| formula | symmetry | case | method | remark | phonon thermal conductivity in the a direction inside one 100 nm grain [W m-1 K-1] | κ_L along b in a single 100 nm grain [W m-1 K-1] | lattice thermal conductivity along the c axis within a single 100 nm grain [W m-1 K-1] |
|---|---|---|---|---|---|---|---|
| CdAlIO6 | P-31c | at 300 K | r2SCAN meta-GGA | - | 6.8 | 6.8 | 3.4 |
| Sr3CuIrO6 | C2/c, #15 | at 600 K | r2SCAN meta-GGA | - | 2.4 | 1.7 | 2.4 |
| InAlMoO6 | P4_2nm, #102 | at 300 K | r2SCAN meta-GGA | - | 6.0 | 6.0 | 4.2 |
| MgHgO2 | C2/c, #15 | at 300 K | r2SCAN meta-GGA | - | 8.3 | 8.0 | 10 |
| GePS | Pnna, #52 | at 300 K | r²SCAN+rVV10 | - | 5.8 | 6.8 | 0.65 |
| brannerite CdV2O6 | - | at 600 K | r2SCAN meta-GGA | - | 1.7 | 3.8 | 1.8 |
| La4CuO7 | C2/m | at 600 K | r2SCAN meta-GGA | - | 2.0 | 2.0 | 1.7 |
| AgGaSeS | Cc, #9 | at 300 K | r2SCAN meta-GGA | - | 0.62 | 0.57 | 0.66 |
| Tb2O(SeO3)2 | P4_2/ncm, #138 | at 300 K | r2SCAN meta-GGA | - | 1.9 | 1.9 | 2.9 |
| NiMn2O8 | P-3 | at 300 K | r²SCAN+U+rVV10 | - | 3.0 | 3.0 | 0.99 |
| Ba3ZnTiWO9 | P6_3mc, #186 | at 300 K | r2SCAN meta-GGA | - | 1.9 | 1.9 | 2.1 |
| WMo3Se2S6 | P-6m2 | at 600 K | r²SCAN+rVV10 | - | 25 | 25 | 0.33 |
| CrTiAsO6 | P-31c, #163 | at 300 K | r²SCAN+U | - | 8.6 | 8.6 | 7.7 |
| Li6Sr3Ta2O11 | Pmma | at 300 K | r2SCAN meta-GGA | - | 2.2 | 2.0 | 1.8 |
| CoPt2O6 | P-31m, #162 | at 300 K | r²SCAN+U | metallic, and in good metals electrons carry most of the heat; the lattice part leaves out scattering by electrons, so may be too high | 16 | 16 | 5.6 |
| SrCr2SnO6 | R3, #146 | at 300 K | r²SCAN+U | - | 5.2 | 5.2 | 5.0 |
| NaDyNiWO6 | P2_1, #4 | at 600 K | r²SCAN+U | - | 2.0 | 2.1 | 1.6 |
| CoGa(BO3)2 | R-3 | at 600 K | r²SCAN+U | - | 9.4 | 9.4 | 7.7 |
| Mg30MnFeO32 | Pmmm | at 600 K | r²SCAN+U | - | 8.5 | 8.2 | 8.1 |
| GaTaO4 | Pna2_1, #33 | at 300 K | r2SCAN meta-GGA | - | 2.5 | 3.2 | 3.7 |
| MgNb2S4 | Pnnm | at 300 K | r2SCAN meta-GGA | - | 10 | 2.7 | 13 |
| ZnCo(PO4)(OH) | P-1 | at 300 K | r²SCAN+U | - | 3.7 | 3.9 | 2.4 |
| Ca2HfSnN4 | P2/m | at 300 K | r2SCAN meta-GGA | - | 5.2 | 8.4 | 3.4 |
| Ca2Ni3O8 | C2/m, #12 | at 300 K | r²SCAN+U | - | 8.3 | 12 | 13 |